Calculated properties

1. gallium phosphate (10-10)/tantalum pentoxide (100) stack: r2SCAN+rVV10 shortest interfacial contact distance 1.85 Å